{"compound": "amorphous Ge21Sn15Se64", "method": "r2SCAN+rVV10", "remark": "a learned potential made the glass", "mass density (ρ) [g/cc]": 4.61}